First-principles data

| Crystal | Space group | Theory | Remark | Formation energy from the elements [eV per atom] | measured |
|---|---|---|---|---|---|
| VPtS3Se | P3m1 | r2SCAN+D3(BJ) | - | -0.72 | - |
| In2Au5Sb2 | P-3m1 | WC | doubtful: it includes the strain energy of another functional's geometry | -0.08 | - |
| GaSc2Ge | Amm2 | r²SCAN | - | -0.83 | - |
| ScRu2Al2 | P4/mbm | r²SCAN | - | -0.62 | - |
| RhNi5Se12 | C2/m | r2SCAN+rVV10 | - | -0.36 | - |
| Ti2CS | P63/mmc | BEEF-vdW | - | -1.24 | - |
| chalcopyrite AlCuSe2 | I-42d | r²SCAN | - | -0.75 | - |
| Ga2PdRhLa | I-4m2 | r²SCAN | - | -0.86 | - |
| Fe3Si2 | R-3m | r²SCAN | doubtful: it includes the strain energy of another functional's geometry | -0.13 | - |
| MoNiRbO4F | C2/c | r²SCAN | - | -2.11 | - |
| SnNaKBr6 | P-31c | r2SCAN+rVV10 | - | -1.25 | - |
| tetragonal TlSe | - | revPBE+D3 | - | -0.27 | formation enthalpy = -61.3 kJ/mol (298 K) |
| LBO (LiB3O5) | - | BEEF-vdW, with its ensemble's spread | - | -2.41 | formation enthalpy = -2335.9 kJ/mol (orthorhombic, 298 K) |
| Al3YC3 | P63/mmc | r²SCAN | - | -0.43 | - |
| Pd14NiV | P4/mmm | r²SCAN | - | -0.08 | - |
| PbCdSn2S4 | I4/mmm | AM05 | - | -0.49 | - |
| Hg2Ba | Imma | PBEsol | - | -0.58 | - |
| PbSnCa6NF | F-43m | revTPSS | - | -1.28 | - |
| Sn2PtPdS8 | P-1 | LDA | - | -0.53 | - |
| NaAuZn2Sn | I4mm | SG4 | - | -0.11 | - |
| AcInF6 | Fm-3m | r²SCAN | - | -3.58 | - |
| VSrP2O8 | C2/m | r²SCAN | - | -2.76 | - |
| InBiBa2Se5 | Cmc21 | r2SCAN0 | - | -1.52 | - |
| BiPd2Te3 | P-3m1 | PBEsol | - | -0.34 | - |
| MgGaAs | C2 | r²SCAN | - | -0.42 | - |
| Co3PdNi2 | P2/m | PET-OMat-S (machine-learned potential) | - | 0.06 | - |
| IrSc2O6 | P321 | r²SCAN | - | -2.44 | - |
| ordered Ba1.5Sr0.5C3 | P21 | r2SCAN+rVV10 | - | -0.15 | - |
| orthorhombic perovskite AlScO3 | - | SCAN | doubtful: it includes the strain energy of another functional's geometry | -3.67 | - |
| Al4Ga2O9 | P-3c1 | r²SCAN | - | -2.89 | - |
| ordered Ba0.5Sr0.5AuAs0.25P0.75 | C2 | r²SCAN | - | -0.95 | - |
| BaCuC2O6 | P-1 | r²SCAN | - | -1.79 | - |